When MnPd2PtO6 [Cmmm] (+1.5% biaxial strain in the (001) plane, other dimensions held) is calculated with MACE-MPA-0 (machine-learned potential), the ΔE vs. the undeformed cell is 6.111 meV/atom and the average of the two in-plane principal stresses (tension taken as positive) is 5.453 GPa. When CsRb2ReO4 [I-4] (+0.8% biaxial strain in the (001) plane) is calculated with PBEsol, the ΔE vs. the undeformed cell is 0.436 meV/atom and the average of the two in-plane principal stresses (tension taken as positive) is 0.394 GPa. We ran PET-OMat-S (machine-learned potential) on Ga2Al2N3P [Cm] (-1% uniaxial strain along [001]) and found that its ΔE vs. the undeformed cell is 0.786 meV/atom and its uniaxial stress (tension positive) is -1.870 GPa. When GeC [P-6m2] (-3% biaxial strain in the (0001) plane, other dimensions held) is calculated with GFN1-xTB (tight binding), the ΔE vs. the undeformed cell is 30.26 meV/atom and the average of the two in-plane principal stresses (tension taken as positive) is -13.71 GPa. When YSeO3F [P21/m] (-1.5% uniaxial strain along [100]) is calculated with r2SCAN, the ΔE vs. the undeformed cell is 1.878 meV/atom and the uniaxial stress (tension positive) is -2.402 GPa. When 1T-PtS2 [P-3m1] (+3.38% shear strain between [1-100] and [0001]) is calculated with GFN1-xTB (tight binding) (remark: doubtful: it relaxed to a cell whose proportions differ from the given one's by over 8%), the ΔE vs. the undeformed cell is -46.31 meV/atom and the σ_shear is 2.674 GPa. When LuAuGe [P63mc] (-2% uniaxial strain along [1-100]) is calculated with r2SCAN, the ΔE vs. the undeformed cell is 3.001 meV/atom and the uniaxial stress (tension positive) is -2.421 GPa. When α-Sn (+2.4% biaxial strain in the (001) plane) is calculated with GFN1-xTB (tight binding), the ΔE vs. the undeformed cell is 7.109 meV/atom and the average of the two in-plane principal stresses (tension taken as positive) is 1.357 GPa. We ran PET-OMat-S+D3(BJ) (machine-learned potential) on La2Sn2O7 [Fd-3m] (+1.5% shear strain between [001] and [110]) and found that its ΔE vs. the undeformed cell is 0.817 meV/atom and its σ_shear is 1.243 GPa. We ran PBEsol on Pb6CdSTe6 [R3m] (-0.75% biaxial strain in the (0001) plane) and found that its ΔE vs. the undeformed cell is 0.714 meV/atom and its average of the two in-plane principal stresses (tension taken as positive) is -0.491 GPa. We ran MACE-MPA-0 (machine-learned potential) on Heusler MnFe2Si (+2.4% shear strain between [110] and [001]) and found that its ΔE vs. the undeformed cell is 2.940 meV/atom and its σ_shear is 3.619 GPa. When Hg4Zn4SeSTe6 [P1] (+2.4% biaxial strain in the (001) plane) is calculated with PBEsol, the ΔE vs. the undeformed cell is 7.948 meV/atom and the average of the two in-plane principal stresses (tension taken as positive) is 1.838 GPa.